Computed values

| Crystal | Space group | Functional | Result |
|---|---|---|---|
| RbNCO | R3m | r²SCAN | volume of the conventional unit cell (hexagonal axes) 275.0 Å³; number of formula units Z 3 |
| Ga₃Pd₄MgSr₂ | P-4m2 | r²SCAN | volume of the conventional unit cell 203.6 Å³; number of atoms in the cell 10 |
| AlIrRhFe₂ | I4mm | r²SCAN | volume of the conventional unit cell 131.5 Å³; number of formula units Z 2 |
| Hf₃Si₃N₈ | C2 | PET-MAD-S 1.6+D3(BJ) (machine-learned potential) | volume of the conventional unit cell (28 atoms) 322.4 Å³ |
| Al₃Ga₂As₃Sb₂ | Imm2 | PBEsol | volume of the conventional unit cell 503.0 Å³; number of atoms in the cell 20; volume per atom 25.15 Å³ |
| WLi₂O₄ | P-1 | r²SCAN | volume of the conventional unit cell 148.4 Å³; number of formula units Z 2 |
| IrY₂O₆ | P4₂/mnm | r²SCAN | volume of the conventional unit cell (Z = 2) 242.6 Å³ |
| BiNaS₂ | P4/mmm | PET-OMat-S (machine-learned potential) | volume of the conventional unit cell (Z = 1) 93.35 Å³ |
| Cd₇Ag | P-6m2 | PBEsol | volume of the conventional unit cell (8 atoms) 158.8 Å³ |
| SrNaBr₃ | Cmcm | r²SCAN | volume of the conventional unit cell 598.4 Å³; number of atoms in the cell 20; volume per atom 29.92 Å³ |
| rutile SnO₂ | - | PBE | volume of the conventional unit cell 76.78 Å³; number of atoms in the cell 6 |
| LiLaW2O8 | I-4 | PET-MAD-S 1.6 (machine-learned potential) | volume of the conventional unit cell 322.6 Å³; number of atoms in the cell 24 |
| TaNi₂LuO₆ | R3 | r²SCAN | volume of the conventional unit cell (hexagonal axes, Z = 3) 336.5 Å³; volume per atom 11.22 Å³ |
| V₃BaO₈ | C2/m | PBEsol | volume of the conventional unit cell 359.5 Å³; number of formula units Z 2; volume per atom 14.98 Å³ |
| Y7RhS5 | Cmcm | r²SCAN | volume of the conventional unit cell (52 atoms) 1168 Å³ |
| CaNb3O6 | Immm | r²SCAN | volume of the conventional unit cell (Z = 4) 487.6 Å³ |
| SnCuHf | P4/nmm | HSE06 | volume of the conventional unit cell (6 atoms) 112.8 Å³ |
| Pb₅Se₄Te | C2/m | r²SCAN | volume of the conventional unit cell 610.0 Å³; number of formula units Z 2 |
| NiCu₃Sr₂As₄ | C222 | SevenNet-l3i5 (machine-learned potential) | volume of the conventional unit cell 382.3 Å³; number of atoms in the cell 20 |
| ZnO₂ | P4₂/mnm | PET-OMAD-S (machine-learned potential) | volume of the conventional unit cell 61.44 Å³; number of formula units Z 2; volume per atom 10.24 Å³ |
| Bi2Te3 | R3m | r²SCAN+D3(BJ) | volume of the conventional unit cell (hexagonal axes, 15 atoms) 530.4 Å³ |
| PtNbS₄ | P2/m | PBE+D3(BJ) | volume of the conventional unit cell (Z = 1) 113.1 Å³ |
| Na₄SiGeO₆ | Cm | PBEsol | volume of the conventional unit cell 322.0 Å³; number of formula units Z 2 |
| AlGaIn₂As₃P | Cm | PBEsol | volume of the conventional unit cell 394.0 Å³; number of formula units Z 2 |